First-principles data

formula & space group & functional & unit-cell volume [Å³] & number of atoms in the cell \\
\hline
InSe & P-1 & r2SCAN+D3(BJ) & 107.4 & 4 \\